Computed values

formula & space group & theory & unit cell volume (Z = 1) [Å³] \\
\hline
RbLiHgF$_6$ & P312 & PBEsol & 155.8 \\